Calculated properties

Q: What does PBE+D3(BJ) give for InSb$_3$Te$_6$ (Cm, No. 8)?
A: The cell volume is 620.1 Å³ and the number of formula units Z is 2.

Task: estimate the EAM (force field) result for CoFeNi (P3m1).
Answer: unit cell volume 33.51 Å³ and number of atoms in the cell 3

Task: estimate the PBE+D3 result for zincblende gallium bismuthide (F$\bar{4}$3m, No. 216).
Answer: unit cell volume 263.4 Å³ and number of formula units Z 4

Task: estimate the LDA result for Ba$_2$ZnGa (Imm2, No. 44).
Answer: unit cell volume (8 atoms) 226.1 Å³

Q: What does r²SCAN give for NaBiTi2O6 (P4mm)?
A: The volume of the conventional unit cell (10 atoms) is 126.1 Å³ and the volume per atom is 12.61 Å³.

Task: estimate the r²SCAN result for SrSeO3 (P21/m).
Answer: volume of the unit cell (10 atoms) 153.1 Å³

Task: estimate the r²SCAN result for AgFe2Se3 (Pnma).
Answer: cell volume 564.0 Å³, number of formula units Z 4 and volume per atom 23.50 Å³

Q: What does PET-OMat-S+D3(BJ) (machine-learned potential) give for RbK2Cu3P2 (R-3m)?
A: The conventional cell volume (hexagonal axes) is 542.5 Å³, the number of atoms in the cell is 24 and the volume per atom is 22.60 Å³.

Q: What does PET-OMat-S (machine-learned potential) give for Si$_3$C$_2$Ge (P6$_3$mc, No. 186)?
A: The cell volume V (12 atoms) is 158.4 Å³.

Task: estimate the optB88-vdW result for Ir2In3 (P-3m1).
Answer: conventional cell volume (5 atoms) 100.0 Å³

Task: estimate the rev-vdW-DF2 result for LiSbO$_2$ (C2/c, No. 15).
Answer: unit-cell volume (16 atoms) 248.3 Å³

Q: What does r²SCAN give for titanium (Fddd, No. 70)?
A: The unit cell volume (8 atoms) is 138.1 Å³.

Task: estimate the SevenNet-0 (machine-learned potential) result for B1 cadmium sulfide.
Answer: conventional cell volume (Z = 4) 166.9 Å³ and volume per atom 20.87 Å³

Task: estimate the r²SCAN result for MgNi$_3$O$_4$ (Pm$\bar{3}$m, No. 221).
Answer: unit cell volume 72.40 Å³ and number of formula units Z 1

Q: What does GGA-PBEsol give for tetragonal zircon BiVO4 (I41/amd)?
A: The volume of the conventional unit cell (24 atoms) is 342.0 Å³ and the volume per atom is 14.25 Å³.

Task: estimate the MACE-MPA-0 (machine-learned potential) result for SrAl$_2$HfO$_6$ (P4/mmm, No. 123).
Answer: volume of the conventional unit cell (Z = 1) 102.9 Å³

Q: What does SevenNet-0 (machine-learned potential) give for InAlAsSb (Pm, No. 6)?
A: The unit-cell volume is 237.0 Å³ and the number of formula units Z is 2.

Q: What does HSE06 give for Y$_3$Zn$_2$In (P4/mmm, No. 123)?
A: The unit-cell volume is 145.5 Å³, the number of atoms in the cell is 6 and the volume per atom is 24.25 Å³.

Task: estimate the SevenNet-0+D3(BJ) (machine-learned potential) result for Al$_4$GeHfO$_{10}$ (Amm2, No. 38).
Answer: unit cell volume 337.7 Å³ and number of atoms in the cell 32

Task: estimate the r²SCAN result for Mg$_8$AuZn$_2$ (C2/m, No. 12).
Answer: unit cell volume (Z = 2) 434.5 Å³

Q: What does r2SCAN+rVV10 give for 4H(b)-tantalum diselenide?
A: The volume of the unit cell is 264.5 Å³ and the number of atoms in the cell is 12.

Task: estimate the MACE-MPA-0 (machine-learned potential) result for Zn$_2$SeS (P3m1, No. 156).
Answer: unit-cell volume 175.8 Å³, number of formula units Z 2 and volume per atom 21.98 Å³

Task: estimate the HSE06 result for molybdenum pentoxide (C2/c, No. 15).
Answer: conventional cell volume (Z = 8) 837.2 Å³ and volume per atom 14.95 Å³

Q: What does vdW-DF3-opt2 give for Mg$_2$STe (P3m1, No. 156)?
A: The unit cell volume (8 atoms) is 222.8 Å³.